{"formula": "BaSb2F12", "sg": "P-1", "case": "S-on-F substitution (S_{F}), Wyckoff site 2i, x = 0.24, y = 0.4, z = 0.55", "xc": "r²SCAN+rVV10 with HSE06 band edges", "remark": "further charges may be stable", "0–0 transition energy for hole capture starting from charge state -1 [eV]": 5.79, "dFC (hole capture, initial charge state -1) [eV]": 1.55, "average phonon energy for hole capture in charge state -1 [meV]": 40, "lower-bound Huang-Rhys factor for capture of a hole by the defect with charge -1": 38.7, "classical hole capture barrier (q = -1) [eV]": 2.90, "Eem (radiative h⁺ capture, initial charge -1) [eV]": 4.24}
{"formula": "beta-Ge3N4", "sg": "P63/m", "case": "S-on-N substitution (S_{N}), 6h site at (0.33, 0.3, 0.25)", "xc": "r²SCAN with HSE06 band edges", "remark": "further charges may be stable", "0–0 transition energy for hole capture starting from charge state 0 [eV]": 3.32, "dFC (hole capture, initial charge state 0) [eV]": 1.71, "average phonon energy for hole capture in charge state 0 [meV]": 41, "lower-bound Huang-Rhys factor for capture of a hole by the defect with charge 0": 42.1}
{"formula": "stibnite Sb2S3", "sg": "Pnma", "case": "O on S's site, site 4c at 0.2 0.25 0.31", "xc": "r²SCAN+rVV10 with HSE06 band edges", "remark": "further charges may be stable", "0–0 transition energy for hole capture starting from charge state -2 [eV]": 1.20, "dFC (hole capture, initial charge state -2) [eV]": 0.41, "average phonon energy for hole capture in charge state -2 [meV]": 17, "lower-bound Huang-Rhys factor for capture of a hole by the defect with charge -2": 25.1, "classical hole capture barrier (q = -2) [eV]": 0.38, "Eem (radiative h⁺ capture, initial charge -2) [eV]": 0.79}
{"formula": "titanium tin oxide (Ti3SnO7)", "sg": "P21/m", "case": "O vacancy (V_{O}), Wyckoff position 2e at (0.34, 0.25, 0.45)", "xc": "r²SCAN with HSE06 band edges", "remark": "further charges may be stable; By its imaginary polar vibration the perfect crystal would distort at 0 K, and these numbers are for the undistorted form", "0–0 transition energy for hole capture starting from charge state 0 [eV]": 1.84, "dFC (hole capture, initial charge state 0) [eV]": 0.82, "average phonon energy for hole capture in charge state 0 [meV]": 36, "classical hole capture barrier (q = 0) [eV]": 0.32, "Eem (radiative h⁺ capture, initial charge 0) [eV]": 1.02, "PL band width W(300 K) for hole capture by the 0 state [eV]": 0.52}
{"formula": "tin oxide (Sn2O3)", "sg": "R-3", "case": "S-on-O substitution (S_{O})", "xc": "r²SCAN+rVV10 with HSE06 band edges", "0–0 transition energy for hole capture starting from charge state -2 [eV]": 2.10, "dFC (hole capture, initial charge state -2) [eV]": 1.04, "average phonon energy for hole capture in charge state -2 [meV]": 28, "lower-bound Huang-Rhys factor for capture of a hole by the defect with charge -2": 37.5, "Eem (radiative h⁺ capture, initial charge -2) [eV]": 1.06}
{"formula": "CdInPS", "sg": "R3m", "case": "In vacancy", "xc": "r²SCAN+rVV10 with HSE06 band edges", "remark": "further charges may be stable", "0–0 transition energy for electron capture starting from charge state +3 [eV]": 1.02, "relaxation energy for electron capture in charge state +3 [eV]": 0.62, "mean phonon energy Eph for capture of an electron by the +3 charge state [meV]": 12, "lower bound on the Huang–Rhys factor S for electron capture in charge state +3": 51.5, "classical electron capture barrier for charge state +3 [eV]": 0.06}
{"formula": "AgNiSbS3", "sg": "P212121", "case": "Sb vacancy", "xc": "r²SCAN with HSE06 band edges", "0–0 transition energy for hole capture starting from charge state -2 [eV]": 1.47, "dFC (hole capture, initial charge state -2) [eV]": 0.43, "average phonon energy for hole capture in charge state -2 [meV]": 18, "lower-bound Huang-Rhys factor for capture of a hole by the defect with charge -2": 24.4, "classical hole capture barrier (q = -2) [eV]": 0.62, "Eem (radiative h⁺ capture, initial charge -2) [eV]": 1.04}
{"formula": "LaAgOTe", "sg": "P4/nmm", "case": "Te vacancy (V_{Te})", "xc": "r²SCAN with HSE06 band edges", "0–0 transition energy for hole capture starting from charge state -1 [eV]": 1.77, "dFC (hole capture, initial charge state -1) [eV]": 0.35, "average phonon energy for hole capture in charge state -1 [meV]": 15, "lower-bound Huang-Rhys factor for capture of a hole by the defect with charge -1": 22.5, "classical hole capture barrier (q = -1) [eV]": 1.47, "Eem (radiative h⁺ capture, initial charge -1) [eV]": 1.43}
{"formula": "Y6SeO12", "sg": "R-3", "case": "Y vacancy (V_{Y})", "xc": "r²SCAN with HSE06 band edges", "0–0 transition energy for electron capture starting from charge state -2 [eV]": 1.81, "relaxation energy for electron capture in charge state -2 [eV]": 1.26, "mean phonon energy Eph for capture of an electron by the -2 charge state [meV]": 49, "lower bound on the Huang–Rhys factor S for electron capture in charge state -2": 25.8, "classical electron capture barrier for charge state -2 [eV]": 0.06}
{"formula": "Ba3Si2As4", "sg": "C2/c", "case": "Sn-on-As substitution (Sn_{As}), site (0.25, 0.2, 0.29), multiplicity 8, Wyckoff letter f", "xc": "r²SCAN+rVV10 with HSE06 band edges", "remark": "further charges may be stable", "0–0 transition energy for hole capture starting from charge state -1 [eV]": 1.00, "dFC (hole capture, initial charge state -1) [eV]": 0.21, "average phonon energy for hole capture in charge state -1 [meV]": 25, "lower-bound Huang-Rhys factor for capture of a hole by the defect with charge -1": 8.6, "classical hole capture barrier (q = -1) [eV]": 0.74, "Eem (radiative h⁺ capture, initial charge -1) [eV]": 0.79}
{"formula": "MgCdZn2Te4", "sg": "I-42m", "case": "Cd vacancy", "xc": "r²SCAN+rVV10 with HSE06 band edges", "0–0 transition energy for electron capture starting from charge state -1 [eV]": 1.29, "relaxation energy for electron capture in charge state -1 [eV]": 0.29, "mean phonon energy Eph for capture of an electron by the -1 charge state [meV]": 19, "lower bound on the Huang–Rhys factor S for electron capture in charge state -1": 15.1, "classical electron capture barrier for charge state -1 [eV]": 0.88, "free-to-bound emission peak (radiative electron capture, initial q = -1) [eV]": 1.00}
{"formula": "Mg5Se4S", "sg": "Immm", "case": "Mg vacancy (V_{Mg}), crystallographic site 2a located at 0, 0, 0", "xc": "r²SCAN with HSE06 band edges", "remark": "further charges may be stable", "0–0 transition energy for electron capture starting from charge state -1 [eV]": 2.17, "relaxation energy for electron capture in charge state -1 [eV]": 0.53, "mean phonon energy Eph for capture of an electron by the -1 charge state [meV]": 29, "lower bound on the Huang–Rhys factor S for electron capture in charge state -1": 18.0, "classical electron capture barrier for charge state -1 [eV]": 1.27, "free-to-bound emission peak (radiative electron capture, initial q = -1) [eV]": 1.64}